Computed values

Li4FeH6 (Im-3m, no. 229)
functional: DFT-r2SCAN
hull distance: 11 meV/atom
cohesive energy Ec: 2.66 eV atom⁻¹
theoretical density: 1.58 g/cm³